SnVS<sub>2</sub>Se<sub>2</sub> in P-6m2
functional: rVV10
cell volume per atom: 22.0 A^3/atom

LaMoO3 in R-3
functional: r2SCAN+U
cell volume per atom: 14.7 A^3/atom

T2-MgAl<sub>2</sub>C<sub>2</sub>, magnesium-on-aluminum antisite defect (Mg<sub>Al</sub>), in the growth that favours it most
functional: r2SCAN with HSE06 band edges
remark: further charges may be stable
defect formation energy at the valence band maximum (q = 0): 1.93 eV
defect formation energy at the valence band maximum (q = -1): 2.17 eV

Sc<sub>2</sub>HfGe<sub>2</sub> in P4/mbm
functional: r2SCAN
Im ε<sub>inter</sub> at ħω = 0.5 eV: 37
Im ε<sub>inter</sub> at ħω = 0.75 eV: 50
Im ε<sub>inter</sub> at ħω = 1 eV: 29
Im ε<sub>inter</sub> at ħω = 1.25 eV: 19
Im ε<sub>inter</sub> at ħω = 1.5 eV: 11
Im ε<sub>inter</sub> at ħω = 2 eV: 16